Calculations on CaMoC$_2$ (space group #194) with r²SCAN yield a density of 5.10 g cm⁻³, an energy of cohesion of 5.82 eV/atom and an electronic DOS g(E$_F$) of 0.25 per eV per atom.
Calculations on Cr$_2$CF$_2$ (space group #186) with r2SCAN+rVV10 yield a density of 4.83 g cm⁻³, an E$_{compound}$ − E$_{competing}$ phases of 60 meV per atom and an energy of cohesion of 5.02 eV/atom.
Calculations on Co$_3$In$_2$Sn (space group #191) with GGA-PBEsol yield a density of 8.76 g cm⁻³ and an electronic DOS g(E$_F$) of 1.75 per eV per atom.
Calculations on NdBi$_2$O$_4$Br (space group #123) with GGA-PBE yield a density of 7.83 g cm⁻³.
With r²SCAN, we obtain for BaFe$_2$Se$_2$S$_2$ (space group #12) a density of 4.52 g cm⁻³, an E$_{compound}$ − E$_{competing}$ phases of 5 meV per atom and an energy of cohesion of 4.28 eV/atom.
With r²SCAN, we obtain for K$_2$NbI$_4$F$_2$ (space group #139) a density of 3.80 g cm⁻³, an E$_{compound}$ − E$_{competing}$ phases of 8 meV per atom and an energy of cohesion of 3.49 eV/atom.
Calculations on Bi$_2$ZnZrO$_6$ (space group #146) with r²SCAN yield a density of 8.06 g cm⁻³, an E$_{compound}$ − E$_{competing}$ phases of 74 meV per atom and an energy of cohesion of 4.89 eV/atom.
Calculations on Sr3MgGe2O8 (space group P21/c) with r²SCAN yield a density of 4.88 g cm⁻³, an E$_{compound}$ − E$_{competing}$ phases of 14 meV per atom and an energy of cohesion of 5.38 eV/atom.
With r²SCAN, we obtain for CdZn$_3$Ti$_2$O$_8$ (space group #5) a density of 5.47 g cm⁻³, an E$_{compound}$ − E$_{competing}$ phases of 80 meV per atom and an energy of cohesion of 4.93 eV/atom.
Calculations on Cs$_3$Na$_2$TaO$_5$ (space group #9) with r²SCAN yield a density of 5.09 g cm⁻³, an E$_{compound}$ − E$_{competing}$ phases of 84 meV per atom and an energy of cohesion of 4.45 eV/atom.
With rev-vdW-DF2, we obtain for K2Pt3Ga (space group R-3m) a density of 10.34 g cm⁻³ and an electronic DOS g(E$_F$) of 0.36 per eV per atom.
With r2SCAN+rVV10, we obtain for La$_2$SnS$_4$ (space group #9) a density of 5.12 g cm⁻³, an E$_{compound}$ − E$_{competing}$ phases of 43 meV per atom and an energy of cohesion of 5.38 eV/atom.
Calculations on HfGeTe$_3$ (space group #12) with r2SCAN+rVV10 yield a density of 6.91 g cm⁻³, an E$_{compound}$ − E$_{competing}$ phases of 26 meV per atom and an energy of cohesion of 4.24 eV/atom.
Calculations on KBaSb (space group #194) with vdW-DF3-opt2 yield a density of 4.37 g cm⁻³ and an E$_{compound}$ − E$_{competing}$ phases of -69 meV per atom.
With r²SCAN, we obtain for RuIr$_2$ (space group #194) a density of 19.23 g cm⁻³, an energy of cohesion of 6.87 eV/atom and an electronic DOS g(E$_F$) of 0.864 per eV per atom.
Calculations on CdVF$_6$ (space group #148) with r2SCAN+U yield a density of 4.19 g cm⁻³ and an E$_{compound}$ − E$_{competing}$ phases of -20 meV per atom.